{"compound": "Cu2GaAlS4", "space_group": "I-4, #82", "method": "r²SCAN", "lattice thermal conductivity along a at 300 K by the Boltzmann equation in r2SCAN [W/(m K)]": 8.31, "lattice thermal conductivity along b at 300 K by the Boltzmann equation in r2SCAN [W/(m K)]": 8.31, "lattice thermal conductivity along c at 300 K by the Boltzmann equation in r2SCAN [W/(m K)]": 7.93, "free path beyond which half of the heat is carried at 300 K by the Boltzmann equation in r2SCAN [nm]": 289.4, "mean lattice thermal conductivity with one isotope of each element at 300 K by the Boltzmann equation in r2SCAN [W/(m K)]": 8.22, "share of the heat-carrying phonons' scattering that is by four-phonon collisions at 300 K by the Boltzmann equation in r2SCAN [%]": 13.0}